compound; symmetry; method; colour CIELAB (L*); colour CIELAB (a*); colour CIELAB (b*); colour CIELAB (C*)
orthorhombic Ca2Co2Rh2IrB4; Fmmm, No. 69; r²SCAN; 73; -2; 3; 4
B2 NdMg; -; r²SCAN; 82; 0.00; 4; 4
Mg4Rh3Ag; I4/mmm; r²SCAN; 82; 1; 7; 7
tetragonal Mg-Zr-Al compound MgZr2Al; P4/mmm, No. 123; r²SCAN; 78; 3; -1; 3
Zr2Pd8Si; Immm; r²SCAN; 77; -3; 0.00; 3
tetragonal lanthanum palladium zinc silicide La2Pd3ZnSi4; P-4m2, No. 115; r²SCAN; 75; 0.00; 4; 4
tetragonal Ca-Mg-Pd compound Ca2MgPd2; P4/mbm, No. 127; r²SCAN; 83; -1; 13; 13
tetragonal Dy-Co-Ga compound DyCoGa5; P4/mmm, No. 123; r²SCAN; 78; 0.00; -7; 7
La6AuGa; I4/mmm; r²SCAN; 87; -2; 2; 3
hexagonal Y-Ir-Au-In compound Y3IrAu2In3; P-62m, No. 189; r²SCAN; 77; -7; 6; 9
tetragonal Ba-Mg-Al compound BaMgAl3; I-4m2, No. 119; r²SCAN; 79; 2; -4; 4
ScHfRu2; P4/mmm; r²SCAN; 75; 0.00; 5; 5